r2SCAN+rVV10 gives Cu3WTe4 [P-43m] a Vzz at the Cu nucleus of -2.21 ×10²¹ V/m², a (Vxx − Vyy)/Vzz at the Cu site of 0.00, a size of the Cu NMR quadrupolar coupling CQ of 11.8 MHz, a Cu NQR frequency ν_NQR (highest line) of 5.88 MHz, a Vzz at the W nucleus of 0.00 ×10²¹ V/m² and a Vzz at the Te nucleus of -3.04 ×10²¹ V/m². r2SCAN with HSE06 band edges gives interstitial H in Mg5(BO3)3F [Pnma] (in the growth that favours it most) a defect formation energy E^f for a mid-gap Fermi level of 2.27 eV. DFT (r2SCAN) predicts that triclinic KYb(SO4)2 [P-1, #2] has a net magnetization of 0.074 T. DFT (r2SCAN) predicts that Ti2W7N10 [P4/mmm] has a shear modulus of elasticity of 231 GPa and an E-modulus of 567 GPa. r2SCAN+rVV10 with HSE06 band edges predicts that a Sn dopant on an As site in α-diarsenic tritelluride (4i site at (0.29, 0, 0.86), under the growth conditions most favorable for the defect) has a defect formation energy at the valence band maximum (q = +1) of -0.01 eV, a defect formation energy at the valence band maximum (q = 0) of 0.38 eV and a defect formation energy at the valence band maximum (q = -1) of 0.84 eV. r2SCAN + spin-orbit coupling gives electrons as charge carriers in cubic barium dichloride [Fm-3m, #225] a Seebeck coefficient at 600 K and a carrier concentration of 1e+18 cm⁻³ of -681 μV/K, a Seebeck coefficient at 600 K and a carrier concentration of 1e+19 cm⁻³ of -483 μV/K, a Seebeck coefficient at 600 K and a carrier concentration of 1e+20 cm⁻³ of -289 μV/K and a Seebeck coefficient at 600 K and a carrier concentration of 1e+21 cm⁻³ of -121 μV/K. r2SCAN with HSE06 band edges predicts that a Zn antisite on the Cd site in cubic ordered Cd0.125Zn0.875Se [F-43m, #216] (under the most favorable growth conditions for the defect) (remark: Its formation energy is below zero at every Fermi level, so either the crystal takes up this defect in bulk, or a competing phase that would limit it isn't listed) has a defect formation energy E^f for a mid-gap Fermi level of -0.24 eV. hybrid DFT (HSE06) predicts that Hg2Cd2ZnTe5 [I-4m2] has a calculated Eg (direct) of 0.81 eV, a calculated band-gap energy (incl. SOC) of 0.52 eV, a mass density of 6.48 g/cm^3 and a formation energy ΔEcp relative to the most competing phases of 9 meV atom⁻¹. r2SCAN+rVV10 predicts that orthorhombic Ba3SrPd [Pmn21, #31] has a shear modulus of elasticity of 6.9 GPa, an E-modulus of 17.7 GPa, a Poisson's ratio σ of 0.28, a mass density of 3.94 g/cm^3, a B of 13.4 GPa and a Ranganathan–Ostoja-Starzewski anisotropy index of 0.93. r2SCAN + spin-orbit coupling predicts that electrons as charge carriers in rhombohedral CaSc2TiO6 [R3, #146] (remark: The electrons are so heavy that they may hop rather than move in bands, which the calculation assumes) has a Seebeck coefficient at 600 K and a carrier concentration of 1e+18 cm⁻³ of -891 μV/K, a Seebeck coefficient at 600 K and a carrier concentration of 1e+19 cm⁻³ of -693 μV/K, a Seebeck coefficient at 600 K and a carrier concentration of 1e+20 cm⁻³ of -494 μV/K and a Seebeck coefficient at 600 K and a carrier concentration of 1e+21 cm⁻³ of -295 μV/K. HSEsol predicts that monoclinic Co2PtNi8 [C2/m, #12] has a DOS near EF (about ±0.4 eV) of 0.345 states/eV per atom, a degree of spin polarisation around EF of -38.56 % and a maximum atom-resolved spin moment of 2.055 μ_B. DFT-PBEsol predicts that hexagonal TaCrGe [P-62m, #189] has an average volume per atom of 14 Å3/atom. PBEsol + spin-orbit coupling predicts that tetragonal LaNiZnSn2 [P4/nmm, #129] has an electron-phonon coupling parameter λep of 0.30, a partial λ of the lowest three phonon branches relative to λ_tot of 25 %, a superconducting critical temperature Tc of 0.00 K, an anisotropic superconducting transition temperature of 0.00 K, a phonon-enhanced Sommerfeld coefficient of 5.8 mJ/(K² mol of formula units) and a spin-summed Fermi-level DOS of 0.38 per eV per atom. DFT (r2SCAN) predicts that BaGa2O4 [Ama2] has an αe of 3.02, an electron polaron binding energy of 118 meV, a conduction-band polaron mass of 0.72 mₑ, a hole Fröhlich coupling constant of 7.32 and a mean energy of the longitudinal polar phonons of 37 meV. r2SCAN+rVV10 gives monoclinic AuBrF6 [P21, #4] a DOS effective mass md* of the conduction band of 7.9 mₑ, an effective conduction band density of states (300 K) of 5.6e+20 cm⁻³, a gap to the next-higher conduction band of 0.01 eV, a valence-band hole effective mass of 5.3 mₑ, a hole density-of-states effective mass of 6.9 mₑ and a valence band effective density of states Nv at 300 K of 4.6e+20 cm⁻³. DFT (r2SCAN) gives the complex formed by a B dopant on a Si site and a N dopant on an O site in α-quartz silicon(IV) oxide [P3221, #154] (remark: B_Si–N_O(+2) has rearranged away from the named sites; the host may rearrange around B_Si–N_O(+2)) an E(1+/2+) - E_VBM of -0.73 eV.